Compound & Space group & Functional & Computed band gap [eV] \\
\hline
CuGe2As3 & Cc & DFT-HSE06 & 0.16 \\